## Sr2Pt3InSn4 (space group P-4m2)
r2SCAN results
nearest neighbours (Pt–Sn): 2.63 Å
nearest neighbours (In–Sn): 2.83 Å
nearest neighbours (Sr–Sn): 3.48 Å

## Ca2Ir4Ge3Sb (space group P-4m2)
r2SCAN results
nearest neighbours (Ir–Ge): 2.46 Å
nearest neighbours (Ir–Sb): 2.56 Å
nearest neighbours (Ca–Ge): 3.24 Å

## ordered Ta1.5Nb0.5Os (space group Cmmm)
r2SCAN results
nearest neighbours (Ta–Os): 2.75 Å
nearest neighbours (Ta–Nb): 2.77 Å

## Hf-Ru-Ir-In compound HfRuIrIn (space group F-43m)
r2SCAN results
nearest neighbours (Hf–Ru): 2.79 Å
nearest neighbours (Ir–In): 2.79 Å
nearest neighbours (Ru–In): 2.79 Å

## Y6As5P (space group C2/m)
r2SCAN results
nearest neighbours (Y–P): 2.87 Å
nearest neighbours (Y–As): 2.90 Å

## Y4RhTe2S (space group P2/m)
r2SCAN+rVV10 results
nearest neighbours (Y–Rh): 2.74 Å
nearest neighbours (Y–S): 2.81 Å
nearest neighbours (Y–Te): 3.09 Å

## Y-Sc-Ni-Al compound YScNi2Al4 (space group Amm2)
r2SCAN results
nearest neighbours (Ni–Al): 2.43 Å
nearest neighbours (Sc–Ni): 2.69 Å
nearest neighbours (Y–Ni): 2.74 Å

## Nb-Ni-Zn compound NbNiZn (space group P-62m)
r2SCAN results
nearest neighbours (Ni–Zn): 2.49 Å
nearest neighbours (Nb–Ni): 2.65 Å

## sodium lithium protactinium telluride NaLi3Pa2Te6 (space group C2/m)
r2SCAN+rVV10 results
nearest neighbours (Li–Te): 2.88 Å
nearest neighbours (Pa–Te): 2.94 Å
nearest neighbours (Na–Te): 3.20 Å

## sodium cerium vanadium oxide Na2CeVO4 (space group P2/m)
r2SCAN+U results
nearest neighbours (V–O): 2.16 Å
nearest neighbours (Ce–O): 2.22 Å
nearest neighbours (Na–O): 2.38 Å

## RbK2AgBr5 (space group Cmc21)
r2SCAN+rVV10 results
nearest neighbours (Ag–Br): 2.62 Å
nearest neighbours (K–Br): 3.24 Å
nearest neighbours (Rb–Br): 3.36 Å

## rutile PdO2
r2SCAN results
nearest neighbours (Pd–O): 1.97 Å

## palladium bismuth antimonide Pd8BiSb2 (space group P-1)
r2SCAN results
nearest neighbours (Pd–Sb): 2.58 Å
nearest neighbours (Pd–Bi): 2.69 Å

## Ce6Mg23As (space group Fm-3m)
r2SCAN results
nearest neighbours (Mg–Mg): 2.98 Å
nearest neighbours (Ce–As): 2.99 Å

## TlAgIrF6 (space group C2)
r2SCAN results
nearest neighbours (Ir–F): 1.93 Å
nearest neighbours (Ag–F): 2.40 Å
nearest neighbours (Tl–F): 2.71 Å

## BaAg2VSe3S (space group P1)
r2SCAN+rVV10 results
nearest neighbours (V–S): 2.20 Å
nearest neighbours (V–Se): 2.35 Å
nearest neighbours (Ag–S): 2.48 Å
nearest neighbours (Ag–Se): 2.56 Å
nearest neighbours (Ba–S): 3.31 Å

## TlSrAsS4 (space group P2_1/m)
r2SCAN+rVV10 results
nearest neighbours (As–S): 2.15 Å
nearest neighbours (Sr–S): 2.99 Å
nearest neighbours (Tl–S): 3.20 Å

## magnesium iridium antimonide Mg2Ir3Sb (space group P-3m1)
r2SCAN results
nearest neighbours (Mg–Ir): 2.67 Å
nearest neighbours (Ir–Sb): 2.70 Å

## cadmium phosphide CdP4 (space group P2_1/c)
r2SCAN results
nearest neighbours (P–P): 2.18 Å
nearest neighbours (Cd–P): 2.65 Å

## YCuOTe (space group P4/nmm)
r2SCAN results
nearest neighbours (Y–O): 2.26 Å
nearest neighbours (Cu–Te): 2.65 Å

## SrCuAg (space group P-6m2)
r2SCAN results
nearest neighbours (Cu–Ag): 2.60 Å
nearest neighbours (Sr–Cu): 3.33 Å

## NaCrHfO4 (space group Imma)
r2SCAN+U results
nearest neighbours (Cr–O): 2.03 Å
nearest neighbours (Hf–O): 2.08 Å
nearest neighbours (Na–O): 2.16 Å

## Sc-Ag-Au compound Sc2AgAu (space group P4/mmm)
r2SCAN results
nearest neighbours (Sc–Ag): 2.94 Å
nearest neighbours (Sc–Au): 2.94 Å

## Au6GaAl (space group I4/mmm)
r2SCAN results
nearest neighbours (Au–Au): 2.71 Å
nearest neighbours (Au–Al): 2.74 Å
nearest neighbours (Au–Ga): 2.83 Å

## LaCr3(BO3)4 (space group R32)
r2SCAN+U results
nearest neighbours (B–O): 1.36 Å
nearest neighbours (Cr–O): 1.94 Å
nearest neighbours (La–O): 2.44 Å

## Ca3B2N4 (space group Cmce)
r2SCAN results
nearest neighbours (B–N): 1.33 Å
nearest neighbours (Ca–N): 2.34 Å

## Ca-In compound Ca13In14 (space group C2/m)
r2SCAN results
nearest neighbours (In–In): 2.88 Å
nearest neighbours (Ca–In): 3.17 Å

## SrPdSnSb (space group Cmcm)
r2SCAN+rVV10 results
nearest neighbours (Pd–Sb): 2.60 Å
nearest neighbours (Pd–Sn): 2.70 Å
nearest neighbours (Sr–Sb): 3.51 Å

## Y-Sc-Mg-Cu compound YSc2MgCu4 (space group R-3m)
r2SCAN results
nearest neighbours (Mg–Cu): 2.62 Å
nearest neighbours (Sc–Cu): 2.74 Å
nearest neighbours (Y–Cu): 2.91 Å

## ordered ScGa1.5Al1.5 (space group Pmmm)
r2SCAN results
nearest neighbours (Ga–Al): 2.84 Å
nearest neighbours (Sc–Ga): 2.86 Å
nearest neighbours (Sc–Al): 2.87 Å

## barium holmium oxide Ba3Ho4O9 (space group R32)
r2SCAN results
nearest neighbours (Ho–O): 2.19 Å
nearest neighbours (Ba–O): 2.66 Å

## ordered SnSe0.5S0.5 (space group Pmc2_1)
r2SCAN+rVV10 results
nearest neighbours (Sn–S): 2.62 Å
nearest neighbours (Sn–Se): 2.75 Å